Calculated properties

We ran MACE-MPA-0 (machine-learned potential) on Sr2Pb2As3Cl3 (Cm, no. 8) and found that its conventional cell volume is 607.2 Å³ and its number of atoms in the cell is 20.
We ran PET-OMat-S (machine-learned potential) on HfCrC2 (P4/mmm, no. 123) (remark: not the ground state) and found that its cell volume V is 43.51 Å³ and its number of formula units Z is 1.
When LaMnCuGe2 (I-4m2) is calculated with r2SCAN, the conventional cell volume is 189.4 Å³ and the number of atoms in the cell is 10.
When Rb2BaInSb2 (Pmc21, no. 26) is calculated with r²SCAN+rVV10, the unit cell volume (Z = 2) is 468.5 Å³.
We ran r2SCAN on Y2PdZn (Amm2, no. 38) and found that its cell volume V is 183.4 Å³, its number of formula units Z is 2 and its volume per atom is 22.93 Å³.
When Nb3Si2 (P4/mbm, no. 127) is calculated with r²SCAN+D3(BJ), the unit cell volume (Z = 2) is 156.4 Å³.
When Ga2Si2O7 (C2/m, no. 12) is calculated with PET-OMAD-S (machine-learned potential), the unit cell volume is 229.3 Å³ and the number of atoms in the cell is 22.
We ran PET-OMAD-S+D3(BJ) (machine-learned potential) on YLu2F3Br6 (C2/m, no. 12) and found that its unit cell volume (Z = 2) is 624.2 Å³.
When chalcopyrite cadmium germanium diphosphide is calculated with r2SCAN, the volume of the conventional unit cell (16 atoms) is 359.2 Å³.
We ran PBEsol on HfLi4Zn (F-43m, no. 216) and found that its unit cell volume (24 atoms) is 372.0 Å³.
We ran PBEsol on Fe2Sn13 (P-1) and found that its cell volume V is 373.6 Å³ and its number of formula units Z is 1.
We ran r²SCAN+rVV10 on Zr2As2Te (P21/m) and found that its unit cell volume (80 atoms) is 1838 Å³.
When Ta4Si3Ge (Pmmm, no. 47) is calculated with PBEsol, the cell volume is 125.7 Å³ and the number of atoms in the cell is 8.
We ran r2SCAN on YRu2GeAs (I4mm, no. 107) and found that its unit-cell volume (Z = 2) is 175.0 Å³.
When GaAlTeSe (P63mc, no. 186) is calculated with r²SCAN+rVV10, the cell volume (8 atoms) is 220.7 Å³.
We ran PBEsol on GaAl (R-3m) and found that its cell volume V (hexagonal axes) is 101.8 Å³ and its number of formula units Z is 3.
When BaCuSn (C2/m, no. 12) is calculated with r2SCAN, the unit cell volume is 359.0 Å³, the number of formula units Z is 4 and the volume per atom is 29.92 Å³.
When Cs2MgI4 (P21/m) is calculated with PBEsol, the conventional cell volume is 662.3 Å³, the number of atoms in the cell is 14 and the volume per atom is 47.31 Å³.
When Bi2ScAlO6 (R3, no. 146) is calculated with SevenNet-l3i5 (machine-learned potential), the unit cell volume (hexagonal axes) is 379.6 Å³, the number of atoms in the cell is 30 and the volume per atom is 12.65 Å³.
When Hf4C3Cl2 (P-3m1, no. 164) is calculated with r²SCAN+D4, the unit cell volume (Z = 1) is 139.4 Å³ and the volume per atom is 15.49 Å³.
When Zr2Ti3VC6 (P4/mmm, no. 123) is calculated with HSE06, the volume of the conventional unit cell is 129.9 Å³ and the number of formula units Z is 1.
We ran r2SCAN on SrCr5Se8 (Cm) and found that its conventional cell volume (Z = 2) is 607.6 Å³.
We ran PBEsol on CSi9 (R3m, no. 160) and found that its cell volume V (hexagonal axes) is 542.7 Å³ and its number of formula units Z is 3.
When LaCuO2 (Pnma, no. 62) is calculated with r2SCAN, the cell volume V (Z = 4) is 260.3 Å³.
When MgCu2-type YFe2 is calculated with vdW-DF-cx, the cell volume is 365.5 Å³, the number of atoms in the cell is 24 and the volume per atom is 15.23 Å³.
We ran r²SCAN+U on vanadium(IV) oxide(M1) and found that its unit cell volume (Z = 4) is 118.6 Å³.
When Cs2AgLaCl6 (Fm-3m, no. 225) is calculated with r2SCAN, the conventional cell volume is 1319 Å³ and the number of formula units Z is 4.
When C2H9N4O4Bi (Cc, no. 9) is calculated with rVV10, the cell volume V (80 atoms) is 770.6 Å³ and the volume per atom is 9.633 Å³.
When Lu2NO (P4/mmm, no. 123) is calculated with r2SCAN, the unit cell volume (4 atoms) is 52.10 Å³ and the volume per atom is 13.03 Å³.
When GdAgSi (P-62m, no. 189) is calculated with r2SCAN, the conventional cell volume (Z = 3) is 183.8 Å³.
We ran PBEsol on NiBe3 (I4/mmm, no. 139) and found that its cell volume V is 66.32 Å³ and its number of atoms in the cell is 8.
We ran r2SCAN on MgZr3Pt2 (P4/mmm, no. 123) and found that its conventional cell volume is 116.1 Å³ and its number of formula units Z is 1.